Computed values

BaAgCuAs2 in P4/nmm by DFT-HSE06 => unit cell volume (10 atoms) 215.3 Å³, volume per atom 21.53 Å³
LaTlSe2 in R-3m by PET-OMat-S (machine-learned potential) => unit cell volume (hexagonal axes) 392.7 Å³, number of formula units Z 3
La6RhGe2S14 in P1 by DFT-r2SCAN => unit-cell volume 542.3 Å³, number of formula units Z 1, volume per atom 23.58 Å³
Ca2Zr2BiSb in P4mm by r2SCAN+rVV10 => unit cell volume 161.9 Å³, number of atoms in the cell 6
BaPt3Ni2 in P6/mmm by DFT-r2SCAN => volume of the unit cell (Z = 1) 104.7 Å³, volume per atom 17.44 Å³
TaTiPt2 in P4/mmm by PET-OMat-S (machine-learned potential) => cell volume (Z = 1) 66.06 Å³
Cs3RhClF5 in C2/m by r2SCAN+rVV10 => volume of the conventional unit cell 900.8 Å³, number of formula units Z 4, volume per atom 22.52 Å³
KAgCl2 (potassium dichloroargentate) in P-3m1 by r2SCAN+rVV10 => unit cell volume 99.68 Å³, number of formula units Z 1, volume per atom 24.92 Å³
Be31InTe32 in P-43m by DFT-r2SCAN => volume of the unit cell (Z = 1) 1483 Å³
LaFeO3 (lanthanum ferrite) in R-3c by CHGNet 0.3.0 (machine-learned potential) => unit cell volume (hexagonal axes) 375.0 Å³, number of atoms in the cell 30, volume per atom 12.50 Å³
In4Ga2Al2Sb5As3 in Pm by PET-OMAD-S (machine-learned potential) => unit-cell volume 467.8 Å³, number of formula units Z 1
HgO in F-43m by PW91 => volume of the conventional unit cell 148.6 Å³, number of formula units Z 4, volume per atom 18.58 Å³
La8Pd2Ag in C2/m by DFT-PBEsol => cell volume V 636.0 Å³, number of formula units Z 2, volume per atom 28.91 Å³
MoPt5 in Cmmm by MEAM (force field) => volume of the unit cell 178.9 Å³, number of atoms in the cell 12
Ni3Ag3Sn2 in P4mm by DFT-PBEsol => volume of the conventional unit cell (8 atoms) 121.8 Å³
PdCu2Si in I-4m2 by PET-OMat-S (machine-learned potential) => cell volume 102.5 Å³, number of formula units Z 2
CaHN in Pnma by DFT-PBEsol => conventional cell volume 132.5 Å³, number of formula units Z 4
Mg3Co2Ga7 in C2/c by DFT-r2SCAN => volume of the conventional unit cell 779.0 Å³, number of atoms in the cell 48
In2Al2N3Sb in Pm by r2SCAN+SOC => conventional cell volume 133.0 Å³, number of atoms in the cell 8
MgMnTi2O6 in R3 by r2SCAN+U => unit cell volume (hexagonal axes, 30 atoms) 317.1 Å³
ordered MgTe0.75S0.25 in Amm2 by DFT-HSE06 => volume of the conventional unit cell 509.0 Å³, number of atoms in the cell 16, volume per atom 31.81 Å³
BaIn2ThTe4 in P2/m by r2SCAN+rVV10 => unit cell volume 303.0 Å³, number of formula units Z 1
Ta3TiW4 in P4/mmm by PET-OMAD-S (machine-learned potential) => unit cell volume (8 atoms) 130.3 Å³
Li9Bi2Sb in Immm by r2SCAN+SOC => cell volume V 440.3 Å³, number of formula units Z 2
Ac2InTe in Cmcm by r2SCAN+rVV10 => cell volume V 589.9 Å³, number of formula units Z 4
SrMg5Sb4 in P-3m1 by DFT (LDA) => cell volume (10 atoms) 267.7 Å³
ZrVNbN3 in P3m1 by vdW-DF3-opt1 => cell volume V 62.15 Å³, number of atoms in the cell 6
MgLu3Rh3Cu2 in Amm2 by DFT-r2SCAN => volume of the conventional unit cell 322.1 Å³, number of formula units Z 2
VCr2B4 in Immm by MACE-MPA-0 (machine-learned potential) => unit-cell volume (Z = 2) 113.8 Å³
BaCa3Te4 in P4/mmm by DFT-HSE06 => cell volume 285.0 Å³, number of formula units Z 1
V2O5 (vanadium pentoxide) in Pnma by r2SCAN+rVV10 => unit cell volume 339.9 Å³, number of atoms in the cell 28, volume per atom 12.14 Å³
Li2HfO3 (lithium hafnate) in Immm by DFT-r2SCAN => cell volume V (12 atoms) 118.0 Å³